Simulation summary

r2SCAN predicts that monoclinic Cu2SO4 in #15 (at 300 K) has an upper cut-off frequency enclosing 50% of the integrated spectral thermal conductivity κ(ω) of 47 cm^-1 and an upper cut-off frequency enclosing 90% of the integrated spectral thermal conductivity κ(ω) of 268 cm^-1.
r2SCAN predicts that monoclinic CaTa2O3(PO4)2 in #15 (at 600 K) has an upper cut-off frequency enclosing 50% of the integrated spectral thermal conductivity κ(ω) of 60 cm^-1 and an upper cut-off frequency enclosing 90% of the integrated spectral thermal conductivity κ(ω) of 573 cm^-1.
r²SCAN+U gives trigonal Ga4Cr2O9 in #165 (at 600 K) an upper cut-off frequency enclosing 50% of the integrated spectral thermal conductivity κ(ω) of 87 cm^-1 and an upper cut-off frequency enclosing 90% of the integrated spectral thermal conductivity κ(ω) of 185 cm^-1.
r²SCAN+rVV10 gives Pb2CdO2Br2 in C2/m (at 600 K) an upper cut-off frequency enclosing 50% of the integrated spectral thermal conductivity κ(ω) of 33 cm^-1 and an upper cut-off frequency enclosing 90% of the integrated spectral thermal conductivity κ(ω) of 124 cm^-1.